Calculated properties

With DFT-PBEsol, we obtain for Ta2TiC3 (P4/nmm) a unit-cell volume (Z = 2) of 127.6 Å³.
With DFT-r2SCAN, we obtain for ordered PbS0.25Te0.75 (R3m, No. 160) a unit-cell volume (hexagonal axes, 24 atoms) of 1026 Å³.